Simulation summary

Within DFT (r2SCAN), HoFe2Si2 [I4/mmm] is found to have a total magnetic moment μ_tot excluding 4f electrons of 5 μB per formula unit, a magnetization excluding 4f moments of 0.76 T and a percentage spin polarisation at E_F without 4f moments of 10.